r2SCAN+U predicts that VNaRb2OF5 (I4mm) (at 300 K) has a frequency at 50% cumulative lattice thermal conductivity for 100 nm grains of 52 cm⁻¹ and a frequency at 90% cumulative lattice thermal conductivity for 100 nm grains of 146 cm⁻¹.

r²SCAN predicts that Rb3Mg2SnCl9 (P-3m1) has a r²SCAN energy gap without spin-orbit interaction of 3.60 eV.

r²SCAN gives In3ScLa2 (P4/mmm) a reflectance (λ = 450 nm) of 54 %, a reflectance (λ = 550 nm) of 58 %, a reflectance (λ = 633 nm) of 58 % and a reflectance (λ = 650 nm) of 59 %.

HSE06+SOC gives the Ga0.625In0.375As/Ga0.1875In0.8125P heterojunction on a (001) In0.6875Ga0.3125As substrate a conduction band offset ΔE_c (positive if lower in Ga0.625In0.375As) of 0.381 eV, a valence band offset ΔE_v (positive if lower in Ga0.1875In0.8125P) of 0.389 eV, a calculated energy gap of Ga0.625In0.375As of 0.460 eV and a calculated energy gap of Ga0.1875In0.8125P of 1.23 eV.

HSE06 predicts that ordered LiBr0.25Cl0.75 (Pm-3m) has a calculated min. direct gap of 7.29 eV.

r2SCAN with HSE06 band edges gives Cr at the Zn position in ordered Cd0.2Zn0.8Se (R3m) (site 3a at 0 0 0.8, in the growth that favours it most) (remark: further charges may be stable) a formation energy E_f of the defect with charge +2 for a Fermi level at the top of the valence band of 0.65 eV, a formation energy E_f of the defect with charge +1 for a Fermi level at the top of the valence band of 0.26 eV, a formation energy E_f of the defect with charge 0 for a Fermi level at the top of the valence band of 0.80 eV and a formation energy E_f of the defect with charge -1 for a Fermi level at the top of the valence band of 2.53 eV.

r2SCAN shifted to the HSE06 gap gives Na7Y2P7O24 (P2/c) a principal refractive index at 589 nm (14° from a) of 1.56, a refractive index along the b axis at 589 nm of 1.57 and a principal refractive index at 589 nm (axis inclined 22° to c) of 1.58.

HSE06 predicts that Bi3Te2Cl10 (P-1) has a calculated min. direct gap of 1.76 eV, a calculated band-gap energy (incl. SOC) of 1.78 eV and a calculated direct band gap with SOC of 1.80 eV.

HSE06, with r2SCAN's spin-orbit correction gives ilmenite-type SnZnO3 a calculated photodiode E_g of 3.36 eV.

r²SCAN predicts that Al3NiSc2 (P6_3/mmc) has a V_zz at the Ni nucleus of 1.02 ×10²¹ V/m², a η of the EFG at Ni of 0.00, a Ni quadrupolar coupling constant C_Q (absolute value) of 3.98 MHz, a highest NQR transition frequency for Ni of 1.99 MHz, a V_zz at the Al nucleus of -1.07 ×10²¹ V/m² and a η of the EFG at Al of 0.42.

HSE06+SOC predicts that InAs/Al0.75Ga0.25Sb on InAs(110) has a conduction band offset ΔE_c (positive if lower in InAs) of 1.354 eV, a valence band offset ΔE_v (positive if lower in Al0.75Ga0.25Sb) of -0.368 eV, a calculated energy gap of InAs of 0.300 eV and a calculated energy gap of Al0.75Ga0.25Sb of 1.286 eV.

PBEsol predicts that Ag2Au7 (P-31m) (remark: without LO-TO splitting) has an ω_max(Γ) of 151 cm⁻¹.